Computed values

According to r2SCAN meta-GGA, Be8BAsSe2S6 (No. 156) has a volume of the unit cell of 269.8 Å³, a number of atoms in the cell of 18 and a volume per atom of 14.99 Å³.

According to DFT (PBEsol), CdScBi (P4/nmm) has a conventional cell volume of 151.6 Å³ and a number of atoms in the cell of 6.

According to r2SCAN meta-GGA, ZnZr5Ge3 (No. 193) has a volume of the unit cell of 339.3 Å³ and a number of formula units Z of 2.

According to DFT (PBE), gold (Au) (No. 229) has a cell volume of 35.94 Å³ and a number of atoms in the cell of 2.

According to DFT (PBE), B2 ruthenium aluminide has a cell volume of 27.20 Å³ and a number of atoms in the cell of 2.

At the DFT (PBE) level, GaInCuNaO4 (No. 156) shows a unit cell volume of 108.4 Å³, a number of formula units Z of 1 and a volume per atom of 13.55 Å³.

According to r2SCAN meta-GGA, ZrSc2C2 (No. 166) has a volume of the conventional unit cell (hexagonal axes) of 244.0 Å³ and a number of atoms in the cell of 15.

At the MACE-MPA-0 (machine-learned potential) level, TiZrGe (No. 189) shows a cell volume V (Z = 3) of 161.9 Å³.

According to r²SCAN+rVV10, GaAl2PAs2 (P3m1) has a unit cell volume of 131.2 Å³ and a number of atoms in the cell of 6.

At the PET-OMat-S (machine-learned potential) level, Ni5Rh4Ru (No. 156) shows a cell volume V of 126.5 Å³ and a number of formula units Z of 1.

At the r2SCAN meta-GGA level, V6NiSn (Pm-3) shows a unit cell volume (8 atoms) of 110.8 Å³ and a volume per atom of 13.85 Å³.

According to r2SCAN meta-GGA, Ca3Mg (Pm-3m) has a unit cell volume of 147.5 Å³ and a number of atoms in the cell of 4.